DFT results

compound & symmetry & system & functional & remark & result \\
\hline
Co$_{3}$Ag$_{2}$Al & C2/m, No. 12 & (100) face, slab thickness = 4.1 Å & PBEsol+DMFT & - & electronic heat capacity coefficient 296.34 mJ/(mol K²) \\
γ-Ti3O5 & C2/c & -2.4% uniaxial strain along [100] & PBEsol+DMFT & - & electronic heat capacity coefficient 16.744 mJ/(mol K²) \\
Co2Ni9Ir & P4/mmm & - & DFT-r2SCAN & - & energy above the hull (EAH) 33 meV per atom; cohesive energy 4.85 eV per atom; DOS at the Fermi level 1.13 per eV per atom; band-structure Sommerfeld coefficient γ$_{band}$ 31.8 mJ/(mol K²); crystal density 10.56 g/cm3; formation energy with SOC 0.019 eV per atom \\
a-S$_{0.57}$Se$_{0.37}$Ge$_{0.06}$ & - & - & r2SCAN+rVV10 & a learned potential made the glass & S$_{vib}$(300 K) 4.45 k_B per atom; zero-point energy 35.9 meV per atom \\
Pd2B & Pnnm & (001) surface, 4.7 Å film & PBEsol+DMFT & - & electronic heat capacity coefficient 3.084 mJ/(mol K²) \\
AgZn$_{4}$ & Immm, No. 71 & - & DFT-r2SCAN & - & energy above the hull (EAH) 39 meV per atom; cohesive energy 1.75 eV per atom; DOS at the Fermi level 0.25 per eV per atom; band-structure Sommerfeld coefficient γ$_{band}$ 2.90 mJ/(mol K²); crystal density 8.28 g/cm3 \\
LaRuNiAs$_{2}$ & P4/nmm, No. 129 & (100) face, slab thickness = 4.2 Å & PBEsol+DMFT & - & electronic heat capacity coefficient 12.040 mJ/(mol K²) \\
SrAg$_{2}$Zn$_{2}$ & I4/mmm, No. 139 & - & DFT-r2SCAN & - & energy above the hull (EAH) 36 meV per atom; cohesive energy 2.31 eV per atom; DOS at the Fermi level 0.45 per eV per atom; band-structure Sommerfeld coefficient γ$_{band}$ 5.25 mJ/(mol K²); crystal density 6.67 g/cm3 \\